Pd1 Y1 Zn1 in C2/m, No. 12; r²SCAN; unscreened free-carrier plasma energy ħω_p 4.49 eV; lowest principal unscreened plasma frequency 3.44 eV; energy of the lowest plasmon mode 12.42 eV; Q_LSP (−ε′/ε″) at 633 nm 0.88; solar-weighted absorptance of an optically thick sample 35 %; luminous transmittance T_lum for a 10 nm thin film 38 %
Al3 Pd4 Zr2 in C2/m, No. 12; r²SCAN; unscreened free-carrier plasma energy ħω_p 3.08 eV; lowest principal unscreened plasma frequency 2.87 eV; energy of the lowest plasmon mode 14.32 eV; solar-weighted absorptance of an optically thick sample 47 %; luminous transmittance T_lum for a 10 nm thin film 32 %; width of the hyperbolic region 0.00 eV
Cu1 Fe1 Sc2 in P4/mmm, No. 123; r²SCAN; unscreened free-carrier plasma energy ħω_p 5.31 eV; lowest principal unscreened plasma frequency 4.91 eV; energy of the lowest plasmon mode 13.24 eV; Q_LSP (−ε′/ε″) at 633 nm 0.15; solar-weighted absorptance of an optically thick sample 43 %; luminous transmittance T_lum for a 10 nm thin film 37 %
ZnInGa2 in P21/m; r²SCAN; unscreened free-carrier plasma energy ħω_p 8.57 eV; lowest principal unscreened plasma frequency 8.27 eV; energy of the lowest plasmon mode 12.58 eV; Q_LSP (−ε′/ε″) at 633 nm 1.5; solar-weighted absorptance of an optically thick sample 14 %; luminous transmittance T_lum for a 10 nm thin film 10 %